Calculated properties

Compound, Space group, Functional, Remark, Result
Co2ZrSi6, P-3m1, GGA-PBE, -, unit cell volume (9 atoms) 132.5 Å³
aluminium oxyfluoride (AlOF), R3m, r2SCAN+D4, -, unit cell volume (hexagonal axes) 364.3 Å³; number of atoms in the cell 36
Ti₃NbC₃N, Amm2, SevenNet-l3i5 (machine-learned potential), -, unit cell volume (Z = 2) 166.6 Å³; volume per atom 10.41 Å³
Co4Sn5, Cmcm, r²SCAN, -, cell volume 681.1 Å³; number of atoms in the cell 36
ScSn2, Fd-3m, PET-MAD-S 1.6 (machine-learned potential), -, cell volume V (Z = 8) 608.0 Å³
Mg₂InSbN₄, Pc, r2SCAN+rVV10, -, volume of the conventional unit cell 221.8 Å³; number of atoms in the cell 16
RbNa2AuO2, Pnnm, PET-OMat-S (machine-learned potential), -, conventional cell volume (12 atoms) 237.7 Å³
RbCdInBr₆, P312, r2SCAN+D3(BJ)-ATM, -, unit cell volume (Z = 1) 322.9 Å³
defect chalcopyrite cadmium gallium telluride, I4̄, r²SCAN, -, unit cell volume (Z = 2) 459.6 Å³
ScWN₃, Ama2, GGA-PBEsol, -, volume of the unit cell (20 atoms) 260.6 Å³
GaAlBAs₃, Imm2, r²SCAN, -, cell volume V (Z = 2) 235.5 Å³; volume per atom 19.62 Å³
IrCo₂Pt, C2/m, GGA-PBEsol, -, cell volume (Z = 2) 102.4 Å³
BaBiAs, P2₁/m, HSE, -, cell volume V (6 atoms) 202.6 Å³
Co₂TiGa, Fm3̄m, GGA-PBEsol, -, unit-cell volume 190.4 Å³; number of formula units Z 4
RbAgZnS₂, Cmme, PET-MAD-S 1.6 (machine-learned potential), -, volume of the conventional unit cell 507.8 Å³; number of atoms in the cell 20; volume per atom 25.39 Å³
CuSnSi3As3, Cm, r²SCAN, -, unit-cell volume (16 atoms) 357.6 Å³
TiMo2TaO8, P-6m2, rev-vdW-DF2, -, unit cell volume (Z = 1) 140.2 Å³
MoWS4, P-6m2, LDA, -, cell volume V (6 atoms) 102.7 Å³
Zn₂Ge₂AsSb₃, C2, PET-OMat-S (machine-learned potential), -, unit cell volume 448.2 Å³; number of formula units Z 2; volume per atom 28.01 Å³
LiBaB₉O₁₅, R3̄c, BLYP, -, cell volume (hexagonal axes) 1900 Å³; number of formula units Z 6
HfZn, Pm-3m, PET-OMat-S (machine-learned potential), -, cell volume V 35.97 Å³; number of atoms in the cell 2; volume per atom 17.99 Å³
La2CdSnO6, P21/c, GGA-PBEsol, -, volume of the unit cell (20 atoms) 282.4 Å³
MgAg₂GeSe₄, Aem2, MACE-MPA-0 (machine-learned potential), -, cell volume V (32 atoms) 870.0 Å³
AlTi4W5, P4/mmm, EAM (force field), doubtful: it relaxed to a cell whose proportions differ from the given one's by over 8%, cell volume V 165.6 Å³; number of formula units Z 1